First-principles data

Compound	Symmetry	Theory	Unit cell volume [Å³]	Number of formula units Z
MnEuS$_{2}$	Pnma	PBE+U	366.7	4